Within r²SCAN, LiTl₃Sb₄O₁₂ [P3] is found to have a magnetic moment of 0.00 μB/formula unit. Within r²SCAN, BiScGaO₄ (bismuth scandium gallium oxide) [R-3m] is found to have a magnetic moment of 0.00 μB/formula unit. CuSbBO₅ [C2/c] was studied in r²SCAN+U, where its magnetic moment equals 0.00 μB/formula unit. Within N12, the Ti-Ag-Au compound Ti₄Ag₅Au [Amm2] (remark: another spin order may be lower) is found to have a magnetic moment of 1.07 μB/formula unit. CaCdAlAsS₂ [R3m] was studied in r²SCAN+rVV10, where its magnetic moment equals 0.00 μB/formula unit. HfVBr₆ (hafnium vanadium bromide) [P-31m] was studied in optPBE-vdW, where its magnetic moment equals 0.00 μB/formula unit. Within r²SCAN, TaH₂ (tantalum dihydride) [Fm-3m] is found to have a magnetic moment of 0.00 μB/formula unit. Within r²SCAN, BiCuOSe (bismuth copper oxyselenide) [P4/nmm] is found to have a magnetic moment of 0.00 μB/formula unit. the Fe-Co-Pd-Pt compound Fe₂Co₃PdPt [Cm] was studied in HISS (remark: another spin order may be lower), where its magnetic moment equals 13.46 μB/formula unit. NaLaMn₂F₈ (sodium lanthanum manganese fluoride) [I422] was studied in r²SCAN, where its magnetic moment equals 0.00 μB/formula unit. LaAuO₃ (lanthanum gold oxide) [Pbcm] was studied in r²SCAN, where its magnetic moment equals 0.00 μB/formula unit. Li2CrGeO5 [Pmn21] was studied in PBE+U (remark: another spin order may be lower), where its magnetic moment equals 2.00 μB/formula unit. LuThNbO₆ (lutetium thorium niobium oxide) [Imm2] was studied in r²SCAN, where its magnetic moment equals 0.00 μB/formula unit. Within r²SCAN, the Sr-Pd-Ag compound SrPd₂Ag₄ [I4/mmm] is found to have a magnetic moment of 0.00 μB/formula unit. Within r²SCAN, Nb4NiGe [P4/mcc] is found to have a magnetic moment of 0.00 μB/formula unit. Co₂Pt₃PdSi₃ (cobalt platinum palladium silicide) [Amm2] was studied in AM05 (remark: another spin order may be lower), where its magnetic moment equals 2.03 μB/formula unit. Within r²SCAN, Na₂BiF₅ (sodium bismuth fluoride) [Amm2] is found to have a magnetic moment of 0.00 μB/formula unit. Pd₈Si (palladium silicide) [Cmmm] was studied in r²SCAN, where its magnetic moment equals 0.00 μB/formula unit. antiperovskite Ho₃AlC was studied in r²SCAN (remark: 4f moments left out), where its magnetic moment equals 0.00 μB/formula unit. Within LDA, the Mn-Al compound Mn₅Al₂ [R-3m] is found to have a magnetic moment of 0.45 μB/formula unit. Within r²SCAN+rVV10, Ge4(CO3)Cl6·H2O [P21/m] is found to have a magnetic moment of 0.00 μB/formula unit. Within r²SCAN, the Os-Ir-Al compound OsIrAl₃ [I4mm] (remark: the magnetic order is undecided) is found to have a magnetic moment of 0.07 μB/formula unit. Li₇W₅O₁₆ (lithium tungsten oxide) [P1] was studied in r²SCAN+U, where its magnetic moment equals 0.00 μB/formula unit. Na3La2NpS6 [C2/m] was studied in r²SCAN+rVV10, where its magnetic moment equals 0.00 μB/formula unit. the Nb-V-Ga compound Nb₂VGa₂ [P4/mbm] was studied in r²SCAN, where its magnetic moment equals 0.3 μB/formula unit. Within r²SCAN+rVV10, Cu2GeTe3 [Imm2] is found to have a magnetic moment of 0.00 μB/formula unit. FePt2Mn [Cmmm] was studied in r²SCAN (remark: other calculations of this phase find no net moment), where its magnetic moment equals 8.21 μB/formula unit. Within r²SCAN, BaAgCuS₂ (barium silver copper sulfide) [P4/nmm] is found to have a magnetic moment of 0.00 μB/formula unit. Within r²SCAN, fluorite-type magnesium hydride is found to have a magnetic moment of 0.00 μB/formula unit. Within r²SCAN+rVV10, MnGeS₃ [C2] is found to have a magnetic moment of 0.00 μB/formula unit. Within r²SCAN, ZnCuP₂O₇ [P1] (remark: another spin order may be lower) is found to have a magnetic moment of 1.00 μB/formula unit. Within PBEsol, CoAgCu [P2/m] (remark: another spin order may be lower) is found to have a magnetic moment of 1.58 μB/formula unit.